compound, symmetry, system, functional, remark, result
rhombohedral La2 P1 Sr1, R3m, -, r2SCAN+rVV10, -, magnetisation 0.063 T; spin polarisation at Fermi level -35 %
monoclinic RbCr(C2O4)2·2H2O, C2/m, -, HSE06, -, computed band gap 4.99 eV
monoclinic As3 Ge1 Si2, C2/m, valence-band holes, HSE06 + SOC, -, Seebeck coefficient at 300 K (doping 1e+18 per cm³) 530 μV/K; Seebeck coefficient at 300 K (doping 1e+19 per cm³) 332 μV/K; Seebeck coefficient at 300 K (doping 1e+20 per cm³) 138 μV/K; Seebeck coefficient at 300 K (doping 1e+21 per cm³) 15 μV/K
Ba2MgAg4Sn3, P-4m2, -, r2SCAN, -, mean Bader basin volume (Ba) 28.2 Å³; mean Bader basin volume (Mg) 9.7 Å³; mean Bader basin volume (Ag) 27.5 Å³; mean Bader basin volume (Sn) 29.9 Å³
rhombohedral F6 Ge1 Sr1, R-3m, -, PBEsol+U, -, lowest optical phonon at the zone centre (negative if imaginary) -27.55 cm⁻¹; mean electronic relative permittivity 2.346; long-wavelength refractive index (mean over directions) 1.532; birefringence (extraordinary less ordinary index) 0.035
tetragonal Nb4 Ta1 Zn1, P4/mmm, -, r2SCAN, -, width of hyperbolic range 0.00 eV; mean interband ε2 from 800 to 2500 nm 53
monoclinic Hf1 S2 Se4 Ti1 Zr1, Cm, -, LDA, doubtful: it includes the strain energy of another functional's geometry, energy of mixing from HfZrTiS6 and HfZrTiSe6 in the Cm structure -5.135 meV/atom
monoclinic Al1 B4 Bi1 Ga2 O12, C2, -, r2SCAN, -, elastic constant (C11) 258 GPa; elastic constant (C12) 178 GPa; elastic constant (C13) 143 GPa; elastic constant (C22) 378 GPa; elastic constant (C23) 138 GPa; elastic constant (C33) 281 GPa
orthorhombic Al6 Hf1 Mn6, Imm2, -, r2SCAN, -, volume 14.8 Å³ per atom
cubic C6 Cs2 N6 Ru1 Zn1, Fm-3m, -, r2SCAN, has imaginary modes, most imaginary phonon frequency -33 cm-1; highest phonon frequency 2212 cm-1
Pt5Cu4Al, P4/mmm, -, r2SCAN, -, field gradient Vzz (Al) 0.03 ×10²¹ V/m²
monoclinic As1 P1 Sb2, Cm, -, r2SCAN+rVV10, -, energy above hull 57 meV/atom; cohesive energy 3.00 eV/atom; density 5.50 g/cm³; formation energy with spin-orbit coupling 0.055 eV/atom
hexagonal Ca3 S1 Te2, P6_3/mmc, "neutral sulfur monovacancy, calculated in a cell of 36 atoms", SCAN+rVV10, -, computed widest gap near the Fermi level 1.262 eV; computed gap between filled and empty levels 0.548 eV
RbIrF6, R-3m, -, r2SCAN, -, Neel temperature 7.2 K; mean field temperature 10 K; Curie Weiss temperature -10 K; magnon bandwidth 2.6 meV; fastest magnon speed 1.2 km/s; slowest magnon speed 1.0 km/s
hexagonal N6 Nb5, P6_3/mcm, "neutral nitrogen monovacancy, at the N-rich extreme", r2SCAN, -, unrelaxed formation energy 2.99 eV; change of net moment 0.0 μB
cubic Co4 Ir1 Ta1, F-43m, (001) in-plane biaxial strain of +0.75%, PBEsol, -, magnetic moment 0.87 μB per atom
rhombohedral Al17 Mg2, R-3m, -, r2SCAN, -, highest phonon frequency 449 cm-1; mean phonon frequency 206 cm-1; Debye temperature of the mean phonon frequency 395 K; widest phonon gap 0 cm-1; zero point energy 38.3 meV/atom; isochoric specific heat at 298 K 0.850 J/(g K)
GeSi7, P-43m, "interstitial H, in the growth that favours it most", r2SCAN with HSE06 band edges, -, formation energy with Fermi level at valence band top (charge +1) 1.57 eV; formation energy with Fermi level at valence band top (charge 0) 2.37 eV; formation energy with Fermi level at valence band top (charge -1) 2.92 eV
Sc3RhGa3Ge2, P-62m, -, r2SCAN, -, "electrons per atom (filled shells, Sc 3d) 1.9; band centre from the Fermi level (filled shells, Sc 3d) -2.44 eV; electrons per atom (filled shells, Rh 4d) 8.4; band centre from the Fermi level (filled shells, Rh 4d) -3.21 eV; electrons per atom (filled shells, Ga 4s) 1.0; band centre from the Fermi level (filled shells, Ga 4s) -7.52 eV"
NaAu(CN3S2)2·3H2O, P-1, "(100) surface, ending in HO (out of NSHO2) over 2 H (out of N2H2), 2 N (out of N2H2), NSO (out of NSHO2) and N, from the bulk band edges", r2SCAN+rVV10, -, surface ionization energy 5.69 eV
hexagonal Al4 Nb5, P6_3/mcm, -, r2SCAN, -, nearest neighbours (Nb–Al) 2.63 Å; nearest neighbours (Nb–Nb) 2.73 Å
monoclinic Ca2 Mn1 O6 Zr1, P2_1/c, -, r2SCAN+U and HSE06, -, static dielectric constant 24.6
monoclinic Au1 Sn1 Zn2, Cm, -, r2SCAN, -, "electrons per atom (filled shells, Au 5d) 9.7; band centre from the Fermi level (filled shells, Au 5d) -5.02 eV; electrons per atom (filled shells, Zn 3d) 10; band centre from the Fermi level (filled shells, Zn 3d) -7.68 eV; electrons per atom (filled shells, Sn 5s) 1.8; band centre from the Fermi level (filled shells, Sn 5s) -7.32 eV"
Mg2SeS, P3m1, "interstitial Mg, in the growth that favours it most", r2SCAN with HSE06 band edges, further charges may be stable, formation energy with Fermi level at valence band top (charge +2) -3.58 eV